Formula	Symmetry	Theory	Volume of the unit cell [Å³]	Number of atoms in the cell	Volume per atom [Å³]
Ti3MoAl4	C2/m	r2SCAN	251.0	16	15.69